Computed values

* trigonal TiNb$_{2}$RuN$_{4}$ (P$\bar{3}$m1, #164): SevenNet-0 (machine-learned potential) unit cell volume 84.48 Å³, number of atoms in the cell 8, volume per atom 10.56 Å³
* monoclinic BaSr$_{4}$Ni (C2/c, #15): r²SCAN unit cell volume 1155 Å³, number of formula units Z 4, volume per atom 48.13 Å³
* WSi3O8 (Immm): SevenNet-l3i5 (machine-learned potential) unit cell volume 220.5 Å³, number of atoms in the cell 24, volume per atom 9.187 Å³
* orthorhombic CdSnZn$_{2}$O$_{4}$ (Pmm2, #25): r²SCAN unit cell volume 130.6 Å³, number of formula units Z 1, volume per atom 16.33 Å³
* monoclinic In$_{3}$Al$_{2}$GaP$_{6}$ (C2/m, #12): HISS unit cell volume (24 atoms) 436.6 Å³
* tetragonal PtNi$_{4}$ (I4/m, #87): HSE06 unit cell volume (Z = 2) 123.5 Å³, volume per atom 12.35 Å³
* orthorhombic AtBr$_{2}$F (Cmc2$_{1}$, #36): LDA unit cell volume 428.5 Å³, number of formula units Z 4
* hexagonal SrFe$_{12}$O$_{19}$ (P6$_{3}$/mmc, #194): PBE0 unit cell volume (64 atoms) 689.3 Å³
* tetragonal Bi$_{2}$O$_{3}$ (P4$_{2}$/mcm, #132): LDA unit cell volume 165.3 Å³, number of formula units Z 2
* hexagonal Y$_{10}$In$_{3}$Bi$_{3}$ (P$\bar{6}$2m, #189): r²SCAN unit cell volume 468.8 Å³, number of formula units Z 1, volume per atom 29.30 Å³
* monoclinic ScMg$_{3}$Pd$_{6}$ (P2$_{1}$/m, #11): r²SCAN unit cell volume 315.8 Å³, number of formula units Z 2, volume per atom 15.79 Å³
* tetragonal NiPt (I4$_{1}$/amd, #141): MACE-MPA-0 (machine-learned potential) unit cell volume 108.0 Å³, number of atoms in the cell 8, volume per atom 13.51 Å³
* YScSe2 (R3m): r2SCANh unit cell volume (hexagonal axes, Z = 3) 266.3 Å³
* hexagonal Ti$_{2}$Co$_{3}$Si (P6$_{3}$/mmc, #194): r²SCAN unit cell volume (12 atoms) 144.6 Å³
* Sn2GeSi5 (P-42m): PBEsol unit cell volume (8 atoms) 188.9 Å³
* RbMnPuBr6 (P-31c): r2SCAN+U+rVV10 unit cell volume 653.0 Å³, number of atoms in the cell 18
* rhombohedral Cd$_{3}$Zn$_{4}$Se$_{7}$ (R3m, #160): r²SCAN unit cell volume (hexagonal axes) 1061 Å³, number of formula units Z 3, volume per atom 25.25 Å³
* hexagonal BiTeCl (P6$_{3}$mc, #186): PBEsol unit cell volume (6 atoms) 196.6 Å³
* cubic Mg$_{3}$Ga (Pm$\bar{3}$m, #221): r2SCAN+SOC unit cell volume (4 atoms) 80.30 Å³
* tetragonal Ag$_{5}$Y (P4/mmm, #123): r2SCAN+SOC unit cell volume (Z = 1) 116.7 Å³
* kagome FeSn (P6/mmm, #191): PBE unit cell volume (Z = 3) 108.2 Å³, volume per atom 18.03 Å³
* tetragonal BaSrTiSnO$_{6}$ (I$\bar{4}$, #82): SevenNet-l3i5 (machine-learned potential) unit cell volume 269.5 Å³, number of atoms in the cell 20
* monoclinic Mn(BF$_{4}$)F$_{2}$ (P2$_{1}$, #4): r2SCAN+U+rVV10 unit cell volume 177.6 Å³, number of formula units Z 2, volume per atom 11.10 Å³
* tetragonal ZrSiO$_{4}$ (I4$_{1}$/amd, #141): LDA unit cell volume 255.7 Å³, number of atoms in the cell 24, volume per atom 10.65 Å³